WMo8 [I4/mmm, No. 139] by PET-OMat-S (machine-learned potential) → volume of the unit cell (Z = 2) 285.0 Å³